orthorhombic B₄Mo₂Ti₃W in No. 38 was studied in DFT (r2SCAN), where its unit cell volume equals 227.4 Å³ and its number of formula units Z equals 2.